First-principles data

| Compound | Symmetry | System | Theory | Remark | Result | measured |
|---|---|---|---|---|---|---|
| thortveitite-type Sc2Si2O7 | - | V_Sc | r2SCAN with HSE06 band edges | - | no-phonon line energy for electron trapping by the defect in charge state -2 3.65 eV; reorganisation energy λ for electron capture by a centre of charge -2 1.41 eV; average phonon energy for electron capture in charge state -2 77 meV; lower limit on the Huang–Rhys factor for electron capture by a center of charge -2 18.3; classical barrier for nonradiative electron capture in the -2 charge state 0.89 eV; emission peak energy for radiative electron capture in charge state -2 2.24 eV | - |
| Na5CuO4 | P4/nmm | - | r²SCAN | - | average volume per atom 12.1 Å³ per atom | - |
| Ag4Ni3Sb2O10 | C2/m | - | r2SCAN+U | - | rms atomic displacement of silver per Cartesian direction at 0 K 0.043 angstrom; rms atomic displacement of nickel per Cartesian direction at 0 K 0.039 angstrom; rms atomic displacement of antimony per Cartesian direction at 0 K 0.030 angstrom; rms atomic displacement of oxygen per Cartesian direction at 0 K 0.052 angstrom | - |
| orthorhombic Sc2Pd2Tl | Cmmm | - | r²SCAN | - | shear modulus 29 GPa; elastic modulus (E) 79 GPa | - |
| orthorhombic TiGeO4 | Cmmm | O_i | HSE06 | further charges may be stable | (0/2-) transition level above the valence band 2.72 eV; (0/2-) transition level below the conduction band 0.18 eV | - |
| Sr3Au6Sn2Si | P-3m1 | - | r²SCAN | - | formation energy from the elements -0.57 eV atom⁻¹ | - |
| tetragonal Ni4CuAl3 | P4/mmm | - | HSE06 | - | DOS near E_F (about ±0.2 eV) 0.315 states/eV per atom | - |
| BiCl3 | Pnma | - | r2SCAN+rVV10 | - | E above hull 10 meV per atom; atomisation energy per atom 2.84 eV atom⁻¹; calculated density 5.04 g/cc; formation energy with SOC -1.117 eV atom⁻¹ | BiCl3 (Pna21): density = 4.75 g/cm³ (given as specific gravity); BiCl3 (phase not stated): cohesive energy = 2.47 eV per atom (heats of formation), formation enthalpy = -379 kJ/mol (298 K) |
| Si(100)/Zr interface | - | - | r²SCAN | - | interfacial energy -3.03 J m-2 | - |
| tetragonal HfZn2In | P4/mmm | - | r²SCAN | - | mean ε2 over 800–2500 nm (interband only, no Drude term) 18 | - |
| rhombohedral MoNi3 | R-3m | - | PBEsol | - | DOS near E_F (about ±0.2 eV) 1.504 states/eV per atom; mean magnitude of the group velocity on the Fermi surface 2.526 10⁵ m/s; spin polarization near the Fermi level -39.14 %; maximum local spin moment 0.415 Bohr magnetons | - |
| hexagonal CaIn2 | P63/mmc | - | r²SCAN | - | mean force-constant self-term for Ca 57 N/m; mean force-constant self-term for In 86 N/m | - |
| a-HfO2–IrTa interface | - | - | r2SCAN with HSE06 band edges | a learned potential made the glass; doubtful | hole Schottky barrier 3.894 eV | - |
| kaolinite (Al2Si2O5(OH)4) | - | - | r2SCAN+rVV10 | - | single-crystal elastic constant C44 8.0 GPa; single-crystal elastic constant C55 7.8 GPa; single-crystal elastic constant C66 66.9 GPa; single-crystal elastic constant C14 4.4 GPa; single-crystal elastic constant C15 -1.6 GPa; single-crystal elastic constant C16 6.8 GPa | - |
| WFe4Pt | F-43m | (110) surface, ending in half a plane of Fe over WFe2Pt | r²SCAN | - | azimuthally averaged tensile surface stress 2.5 N/m | - |
| CdTe(001)/Gd interface | - | - | r²SCAN | - | interfacial energy -1.84 J m-2 | - |